Computed values

GGA-PBEsol gives Fr3HBr2 (space group P-3m1) a cell volume of 262.4 Å³ and a number of formula units Z of 1. BEEF-vdW gives CuAu3 (space group I4/mmm) a volume of the conventional unit cell of 137.5 Å³, a number of atoms in the cell of 8 and a volume per atom of 17.19 Å³. GGA-PBEsol predicts that Mo3Ti (space group Cmmm) has a cell volume V of 122.9 Å³ and a number of atoms in the cell of 8. GGA-PBEsol predicts that ScPtGa (space group P-62m) has a volume of the conventional unit cell of 152.1 Å³ and a number of formula units Z of 3.